* CuLi$_5$Y$_4$La$_2$ (I4/mmm): r²SCAN N(E) within ~0.4 eV of E$_F$ 1.046 states/eV per atom
* HfCo$_2$Si$_2$ (I4/mmm), Fe substitutional on Si, 1/10 substitution: PBEsol N(E) within ~0.4 eV of E$_F$ 0.624 states/eV per atom
* Y$_4$P$_3$Se (I4/mmm): HISS N(E) within ~0.4 eV of E$_F$ 0.192 states/eV per atom
* Zr8AgAuGa2 (P422): WC N(E) within ~0.4 eV of E$_F$ 1.205 states/eV per atom
* Ir$_4$V$_3$Nb (I4/mmm): PBEsol N(E) within ~0.4 eV of E$_F$ 1.030 states/eV per atom
* body-centered cubic Ta, Co on a lattice site, 1/32 substitution: optB88-vdW (remark: doubtful) N(E) within ~0.4 eV of E$_F$ 1.233 states/eV per atom
* NiGe (Pm$\bar{3}$m): HSE06 N(E) within ~0.4 eV of E$_F$ 0.356 states/eV per atom, highest phonon frequency at q = 0 for the cell used in the calculation 210.2 cm⁻¹
* BiInAuNi$_3$ (P3m1): r²SCAN N(E) within ~0.4 eV of E$_F$ 0.541 states/eV per atom
* FeNa$_6$S$_4$ (P6$_3$mc): r²SCAN N(E) within ~0.4 eV of E$_F$ 0.254 states/eV per atom, spin polarization near E$_F$ -99.99 %, largest atomic spin magnetic moment 3.367 Bohr magnetons
* GeSi$_{12}$C (R3m), biaxially strained by +1% in the (0001) plane: PBEsol N(E) within ~0.4 eV of E$_F$ 0.071 states/eV per atom, elastic strain energy 2.367 meV/atom, mean in-plane stress (negative in compression) 2.028 GPa
* Mo$_4$Ti$_4$C$_3$N$_5$ (P3m1), W substitutional on Mo (site 2 of 4), dopant: W, 8.33%: PBEsol N(E) within ~0.4 eV of E$_F$ 0.495 states/eV per atom
* La5AuSn2 (Pbam): r2SCAN+SOC N(E) within ~0.4 eV of E$_F$ 0.876 states/eV per atom
* AlB2-type ScB$_2$ (P6/mmm): LDA (VWN) N(E) within ~0.4 eV of E$_F$ 0.305 states/eV per atom
* Mg4Pd5Au4 (P-1), Fe substituting for Pd (next to 3 Au, 5 Mg and 4 Pd), 1 in 10: r²SCAN N(E) within ~0.4 eV of E$_F$ 0.362 states/eV per atom, spin polarization near E$_F$ -13.69 %, total spin magnetic moment of the cell 3.389 Bohr magnetons, largest atomic spin magnetic moment 3.329 Bohr magnetons
* MnBa$_3$Sb$_2$O$_6$ (P$\bar{3}$m1): r2SCAN+rVV10 N(E) within ~0.4 eV of E$_F$ 0.186 states/eV per atom, spin polarization near E$_F$ 22.14 %, largest atomic spin magnetic moment 4.379 Bohr magnetons